DFT results

[DFT-r2SCAN] B2AsP (I-42d): largest squared electromechanical coupling factor for thickness-shear vibration = 0.2 %, maximum e_31,f = 0.17 C/m2, largest energy harvesting figure of merit e_31,f²/ε = 0.3 GPa
[DFT-r2SCAN] wurtzite BeS: largest squared electromechanical coupling factor for thickness-shear vibration = 0.4 %, maximum e_31,f = 0.18 C/m2, largest energy harvesting figure of merit e_31,f²/ε = 0.51 GPa
[DFT-r2SCAN] triclinic Ce1 Hf3 O8 (P1, triclinic): largest squared electromechanical coupling factor for thickness-shear vibration = 4.6 %, maximum e_31,f = 2.10 C/m2, largest energy harvesting figure of merit e_31,f²/ε = 17.9 GPa
[DFT-r2SCAN] orthorhombic O1 Se1 Sr1 Zn1 (Cmc2₁, orthorhombic): largest squared electromechanical coupling factor for thickness-shear vibration = 4.3 %, maximum e_31,f = 0.43 C/m2, largest energy harvesting figure of merit e_31,f²/ε = 2.1 GPa
[DFT-r2SCAN] tetragonal As1 Cu1 Ga2 S2 (I-4m2, tetragonal): largest squared electromechanical coupling factor for thickness-shear vibration = 0.0 %, maximum e_31,f = 0.08 C/m2, largest energy harvesting figure of merit e_31,f²/ε = 0.1 GPa
[PBEsol+U] hexagonal Ca1 O3 Ru1 (P6₃22, hexagonal): largest squared electromechanical coupling factor for thickness-shear vibration = 0.1 %, maximum e_31,f = 0.17 C/m2, largest energy harvesting figure of merit e_31,f²/ε = 0.3 GPa
[DFT-r2SCAN] chalcopyrite AgAlS₂: largest squared electromechanical coupling factor for thickness-shear vibration = 6.3 %, maximum e_31,f = 0.37 C/m2, largest energy harvesting figure of merit e_31,f²/ε = 2.0 GPa
[DFT-r2SCAN] Na3Ca3InP4 (P63mc): largest squared electromechanical coupling factor for thickness-shear vibration = 2.1 %, maximum e_31,f = 0.39 C/m2, largest energy harvesting figure of merit e_31,f²/ε = 1.1 GPa
[r2SCAN+rVV10 and r2SCAN] rhombohedral Cd1 Se1 Te1 Zn1 (R3m, rhombohedral): largest squared electromechanical coupling factor for thickness-shear vibration = 0.4 %, maximum e_31,f = 0.11 C/m2, largest energy harvesting figure of merit e_31,f²/ε = 0.1 GPa
[r2SCAN+rVV10 and r2SCAN] 3R-ZrCl₂: largest squared electromechanical coupling factor for thickness-shear vibration = 0.0 %, maximum e_31,f = 0.05 C/m2, largest energy harvesting figure of merit e_31,f²/ε = 0.02 GPa
[r2SCAN+rVV10 and r2SCAN] monoclinic Ge1 K1 La1 S4 (P2₁, monoclinic): largest squared electromechanical coupling factor for thickness-shear vibration = 4.0 %, maximum e_31,f = 0.29 C/m2, largest energy harvesting figure of merit e_31,f²/ε = 1.1 GPa
[DFT-r2SCAN] orthorhombic Mg2 N3 V1 (Cmc2₁, orthorhombic): largest squared electromechanical coupling factor for thickness-shear vibration = 21.9 %, maximum e_31,f = 2.05 C/m2, largest energy harvesting figure of merit e_31,f²/ε = 28.1 GPa